| crystal | space group | case | theory | remark | result |
|---|---|---|---|---|---|
| La2RhCu3As4 | P-4m2 | - | r²SCAN | - | interband ε2 (3 eV) 12; interband ε2 (5 eV) 8.3 |
| La2Ag12Al5 | R-3m | - | r²SCAN | - | nearest neighbours (Al–Al) 2.68 Å; nearest neighbours (Ag–Al) 2.70 Å; nearest neighbours (La–Ag) 3.35 Å |
| iron gallium germanide Fe5Ga2Ge | I4/mmm, no. 139 | - | r²SCAN | - | volume 12.6 Å³ per atom |
| gallium aluminum chromium sulfide Ga2AlCrS6 | C2/c, no. 15 | at a temperature of 600 K | r²SCAN | - | lattice thermal conductivity within one 100 nm grain (a) 1.6 W/(m K); lattice thermal conductivity within one 100 nm grain (b) 1.8 W/(m K); lattice thermal conductivity within one 100 nm grain (c) 2.4 W/(m K) |
| InHf2P3O12 | R-3c, no. 167 | - | HSE06 | - | calculated least direct gap 5.59 eV; calculated band gap with spin-orbit coupling 5.56 eV; calculated least direct gap with spin-orbit coupling 5.56 eV |
| Ti5V7 intermetallic | P-3m1, no. 164 | - | r²SCAN | - | density 5.36 g/cm³ |
| MnIr2 | Pnma | - | r²SCAN | - | elastic constant (C44) 88.2 GPa; elastic constant (C55) 147 GPa; elastic constant (C66) 113 GPa |
| titanium chloride TiCl2 | Fmm2, no. 42 | -0.5% isotropic strain within the (010) plane | r2SCAN+rVV10 | doubtful | hole mass (harmonic mean over directions) 0.891 m_e |
| Ge0.24Sb0.15Te0.21Se0.4 glass | - | - | r2SCAN+rVV10 | a learned potential made the glass; this method failed its lab check; its conductivities tend to be low | Allen-Feldman thermal conductivity (100 K) 0.132 W/(m K); Allen-Feldman thermal conductivity (150 K) 0.139 W/(m K); Allen-Feldman thermal conductivity (200 K) 0.141 W/(m K); Allen-Feldman thermal conductivity (250 K) 0.143 W/(m K); Allen-Feldman thermal conductivity (400 K) 0.144 W/(m K); Allen-Feldman thermal conductivity (500 K) 0.144 W/(m K) |
| zinc indium selenide Zn3In2Se6 | R3, no. 146 | lithium substitutional on zinc (Li_Zn), optimal growth conditions for forming the defect | r2SCAN+rVV10 with HSE06 band edges | further charges may be stable | formation energy with Fermi level in mid gap 0.45 eV |
| InSb (110)/HgCdTe2 (100) [zincblende (110)] heterostructure, lattice match 4 | - | - | r2SCAN+rVV10 | this method missed its lab check | valence offset (film less substrate) 0.40 eV; conduction offset (film less substrate) 0.23 eV |
| Pb4FeSb6S14 | P21/c | - | PBE+U | it relaxed far from the starting structure | spin moment of Fe 3.46 μB |
| C6H4HgN4S2 | C2/c, no. 15 | - | r2SCAN+rVV10 | - | electrons per atom (filled shells, H 1s) 0.7; band centre from the valence band top (filled shells, H 1s) -6.49 eV; electrons per atom (filled shells, S 3p) 4.3; band centre from the valence band top (filled shells, S 3p) -2.58 eV |
| Cs2HgSnI4 | C2/m | - | r2SCAN+rVV10 | - | energy above hull 80 meV/atom; cohesive energy 2.49 eV/atom; density 5.14 g/cm³; formation energy with spin-orbit coupling -1.016 eV/atom |
| iron palladium phosphide FePdP | P4/nmm, no. 129 | antimony substitutional on phosphorus (Sb_P), 1 out of 8 | PBEsol+DMFT | - | largest lasting moment of a d shell in the paramagnet 0.573 μB; largest instantaneous moment of a d shell 1.745 μB |
| TaOBr3 | Aem2 | - | HSE06+D3 | doubtful: the result may have an error that comes from the set-up or the analysis | mean electron mass 1.65 electron masses |
| calcium chromium copper arsenide CaCrCuAs2 | I-4m2, no. 119 | - | r²SCAN | - | shear modulus 14.5 GPa; Young's modulus 40.5 GPa; Poisson ratio 0.39; density 5.31 g/cm³; hydrostatic bulk modulus 61.7 GPa; universal anisotropy index 4.6 |
| Ag2SO3 | P21/c, no. 14 | - | r²SCAN | - | static permittivity 9.5 |
| dysprosium technetium oxide Dy2Tc2O7 | Fd-3m, no. 227 | - | HSE06 | - | electronic permittivity 5.26; refractive index 2.29; birefringence 0.000; reflectance below the gap 0.154; electronic polarisability 18.6 Å³ per formula unit |
| ordered Hf0.75Ti0.25Zn3 | P4/mmm, no. 123 | - | r²SCAN | - | sizes of spin moments (with spin-orbit coupling, Ti) 0.73 μB |
| SrBAsO5 | P3121, no. 152 | - | HSE06 | - | calculated band gap 5.52 eV |
| C6H4IN3 | Cmce, no. 64 | - | r2SCAN+rVV10 | - | electrons per atom (filled shells, C 2p) 2.5; band centre from the valence band top (filled shells, C 2p) -5.19 eV; electrons per atom (filled shells, H 1s) 0.6; band centre from the valence band top (filled shells, H 1s) -6.94 eV; electrons per atom (filled shells, N 2p) 3.7; band centre from the valence band top (filled shells, N 2p) -4.65 eV |
| Pd6PtCu intermetallic | P4/mmm, no. 123 | - | r²SCAN | - | resistivity times mean free path along worst axis 10.9 ×10⁻¹⁶ Ω m²; spin polarisation of current 11 % |
| 4H-SiC | - | strontium substitutional on silicon (Sr_Si), Wyckoff site 2a, x = 0, y = 0, z = 0 | DD-RSH-CAM | - | zero phonon line (electron capture at charge 0) 1.95 eV; relaxation energy (electron capture at charge 0) 0.39 eV; mean phonon energy (electron capture at charge 0) 68 meV; lower bound on the Huang Rhys factor (electron capture at charge 0) 5.6; classical barrier to nonradiative capture (electron capture at charge 0) 1.59 eV; emission peak if radiative (electron capture at charge 0) 1.57 eV |